- NbNi$_2$Al$_5$ (space group I4/mmm, No. 139): r2SCAN+rVV10 shear modulus 99 GPa, Young's modulus 244 GPa
- L12 Hf$_3$Al: r²SCAN shear modulus 70.7 GPa, Young's modulus 175 GPa, Poisson ratio 0.24, density 11.6 g/cm³, hydrostatic bulk modulus 113 GPa, universal anisotropy index 0.47